DFT results

* rock-salt SrTe [Fm-3m]: GGA-PBEsol conventional cell volume (Z = 4) 289.3 Å³
* Rb2Te [#225]: PET-OMat-S (machine-learned potential) volume of the conventional unit cell (Z = 4) 636.8 Å³, volume per atom 53.07 Å³
* CdMg2Ba3O6 [#5]: HSE unit cell volume (24 atoms) 424.9 Å³
* WRu2Ni [I4/mmm]: LDA unit cell volume (8 atoms) 103.9 Å³
* zinc-blende GaN: LDA conventional cell volume (8 atoms) 92.04 Å³, volume per atom 11.50 Å³
* B2 AuCs: BLYP unit-cell volume (2 atoms) 94.70 Å³
* InFe5 [#164]: HSE unit-cell volume 83.35 Å³, number of formula units Z 1, volume per atom 13.89 Å³
* TiCu2Te4 [#164]: vdW-DF-cx conventional cell volume (Z = 1) 169.6 Å³